{"formula": "Al0.625Ga0.375As0.125Sb0.875/In0.5Al0.5As0.75Sb0.25 on InAs(001)", "xc": "HSE06 + SOC", "CBO (second layer relative to the first layer) [eV]": -0.678, "VBO (first layer relative to the second layer) [eV]": 0.267, "computed bandgap of the first layer [eV]": 1.345, "computed bandgap of the second layer [eV]": 0.935}
{"formula": "Na2BO2(OH)", "sg": "Pnma, No. 62", "case": "temperature: 300 K", "xc": "DFT-r2SCAN", "median v_g (heat carriers) [km s⁻¹]": 2.7}
{"formula": "BaCaSr2Zn2Bi4", "sg": "Cm, No. 8", "case": "+3% biaxial strain parallel to (001)", "xc": "DFT-r2SCAN", "first-shell Ca bond distance (max.) [angstrom]": 3.447, "out-of-plane strain normal to (001) [%]": -3.244}
{"formula": "AuSn4As2", "sg": "P-1, No. 2", "case": "119Sn Mössbauer spectroscopy", "xc": "r2SCAN+rVV10", "average Mössbauer isomer shift (IS) referenced to CaSnO3 or SnO2 [mm/s]": 2.59}